| crystal | symmetry | theory | maximum thickness-extensional electromechanical coupling k_t² [%] | d33,max [pC/N] | piezoelectric coefficient e33 along the direction of its maximum [C m⁻²] | largest thin-film transverse piezoelectric coefficient e31,f [C m⁻²] | maximum longitudinal piezoelectric voltage coefficient [mV m/N] | max. harvester FoM e31,f²/ε [GPa] |
|---|---|---|---|---|---|---|---|---|
| ordered Mg₀.₅Zn₀.₅S | No. 115 | r2SCAN+rVV10 | 1.2 | 4.1 | 0.30 | 0.29 | 61.8 | 1.3 |